Calculated properties

PBEsol+DMFT gives MgRuGa (Pmmm) an electronic heat capacity coefficient γ of 4.449 mJ/(mol K²).

DFT-r2SCAN gives MoZn2Al (P4/mmm) an energy above hull of 75 meV/atom, a cohesive energy of 3.16 eV/atom, a states at Fermi level of 0.49 per eV per atom, an unenhanced Sommerfeld coefficient of 4.60 mJ/(mol K²) and a density of 7.39 g/cm³.

r2SCAN+rVV10 gives RbCuTeSe₃ (P2₁/m) an energy above hull of 46 meV/atom, a cohesive energy of 3.05 eV/atom, a states at Fermi level of 0.14 per eV per atom, an unenhanced Sommerfeld coefficient of 1.98 mJ/(mol K²), a density of 5.08 g/cm³ and a formation energy with spin-orbit coupling of -0.449 eV/atom.

DFT-r2SCAN gives SrCaCu₄Ge₂ (P6̄m2) an energy above hull of 76 meV/atom, a cohesive energy of 3.70 eV/atom, a states at Fermi level of 0.30 per eV per atom, an unenhanced Sommerfeld coefficient of 5.60 mJ/(mol K²) and a density of 5.65 g/cm³.

DFT-r2SCAN predicts that Zr₂CuAu (Pmma) has an energy above hull of 45 meV/atom, a cohesive energy of 5.02 eV/atom, a states at Fermi level of 0.56 per eV per atom, an unenhanced Sommerfeld coefficient of 5.28 mJ/(mol K²), a density of 9.79 g/cm³ and a formation energy with spin-orbit coupling of -0.363 eV/atom.

DFT-r2SCAN gives La4Si2O7S3 (I41/amd) an isochoric heat capacity (50 K) of 66 J/(mol K), an isochoric heat capacity (100 K) of 160 J/(mol K), an isochoric heat capacity (200 K) of 259 J/(mol K), an isochoric heat capacity (298 K) of 309 J/(mol K), an isochoric heat capacity (600 K) of 368 J/(mol K) and an isochoric heat capacity (1000 K) of 387 J/(mol K).

DFT-r2SCAN predicts that RhIn₂ (P4/mmm) has an energy above hull of 17 meV/atom, a cohesive energy of 3.84 eV/atom, a states at Fermi level of 0.46 per eV per atom, an unenhanced Sommerfeld coefficient of 3.21 mJ/(mol K²) and a density of 8.72 g/cm³.

DFT-r2SCAN gives Ni21Al2B6 (Fm-3m) an energy above hull of 0.0 meV/atom, a cohesive energy of 5.23 eV/atom, a states at Fermi level of 0.53 per eV per atom, an unenhanced Sommerfeld coefficient of 36.0 mJ/(mol K²) and a density of 8.08 g/cm³.

DFT-r2SCAN gives CaBi₄Si₃O₁₃ (P6₃) an isochoric heat capacity (50 K) of 94 J/(mol K), an isochoric heat capacity (100 K) of 193 J/(mol K), an isochoric heat capacity (200 K) of 317 J/(mol K), an isochoric heat capacity (298 K) of 386 J/(mol K), an isochoric heat capacity (600 K) of 475 J/(mol K) and an isochoric heat capacity (1000 K) of 504 J/(mol K).

PET-OMAD-S (machine-learned potential) gives TiSiN₂O (Cc) a lowest optical phonon at the zone centre (negative if imaginary) of 141.9 cm⁻¹, a mean linear thermal expansion coefficient at 300 K of -1.426 10⁻⁶/K, a mean Grüneisen parameter at 300 K of -0.221, a heat capacity at constant pressure at 300 K of 79.80 J/(mol K) and an entropy at 298.15 K of 70.75 J/(mol K).

r2SCAN+U gives VB2O4 (C2/c) an isochoric heat capacity (50 K) of 2.8 J/(mol K), an isochoric heat capacity (100 K) of 19.6 J/(mol K), an isochoric heat capacity (200 K) of 60.2 J/(mol K), an isochoric heat capacity (298 K) of 92.4 J/(mol K), an isochoric heat capacity (600 K) of 142.8 J/(mol K) and an isochoric heat capacity (1000 K) of 161.7 J/(mol K).

DFT-r2SCAN predicts that CoRhGaAl (F4̄3m) has an energy above hull of 39 meV/atom, a cohesive energy of 4.79 eV/atom, a states at Fermi level of 0.24 per eV per atom, an unenhanced Sommerfeld coefficient of 2.32 mJ/(mol K²) and a density of 8.50 g/cm³.